DFT results

## W2MoS6 (tungsten molybdenum sulfide) (Cm, no. 8)
GFN1-xTB (tight binding) results
remark: doubtful: it relaxed to a cell whose proportions differ from the given one's by over 8%
volume of the conventional unit cell (18 atoms): 307.3 Å³
volume per atom: 17.07 Å³

## Sc2Mn3Os intermetallic (P63/mmc, no. 194)
r2SCAN meta-GGA results
volume of the conventional unit cell: 194.3 Å³
number of formula units Z: 2
volume per atom: 16.19 Å³

## α-K2Hg3Sn2S8
BEEF-vdW results
volume of the conventional unit cell: 1815 Å³
number of formula units Z: 4

## Hf2Zr2CN (Cmmm, no. 65)
DFT (PBEsol) results
volume of the conventional unit cell (12 atoms): 190.1 Å³

## As (R-3m, no. 166)
HSE06+D3(BJ) results
volume of the conventional unit cell (hexagonal axes, 12 atoms): 257.2 Å³

## Co2Os intermetallic (C2/c, no. 15)
PET-OMat-S (machine-learned potential) results
volume of the conventional unit cell: 140.9 Å³
number of atoms in the cell: 12

## Sc6O (scandium oxide) (R-3, no. 148)
r2SCAN+rVV10 results
volume of the conventional unit cell (hexagonal axes): 435.3 Å³
number of atoms in the cell: 21

## KSrIrH6 (potassium strontium iridium hydride) (F-43m, no. 216)
r2SCAN meta-GGA results
volume of the conventional unit cell (36 atoms): 463.7 Å³

## HfSc5Ru8In2 intermetallic (P2/m, no. 10)
N12 results
remark: doubtful: the cell isn't fully relaxed
volume of the conventional unit cell (Z = 1): 257.3 Å³

## ScInN2 (scandium indium nitride) (P3m1, no. 156)
PET-OMat-S+D3(BJ) (machine-learned potential) results
volume of the conventional unit cell: 59.76 Å³
number of formula units Z: 1
volume per atom: 14.94 Å³

## Sr4ZrPb3O12 (strontium zirconium lead oxide) (P-1, no. 2)
CHGNet 0.3.0 (machine-learned potential) results
volume of the conventional unit cell: 302.0 Å³
number of atoms in the cell: 20

## SrCaTi2O6 (strontium calcium titanium oxide) (Imm2, no. 44)
DFT (PBEsol) results
volume of the conventional unit cell: 228.7 Å³
number of formula units Z: 2
volume per atom: 11.43 Å³